Simulation summary

[PBEsol+DMFT] A15 Nb3Pt (Pm-3n): electronic specific-heat coefficient γ = 15.792 mJ/(mol K²)
[PBEsol+DMFT] HfMoSi4 (P4/mmm): electronic specific-heat coefficient γ = 4.038 mJ/(mol K²)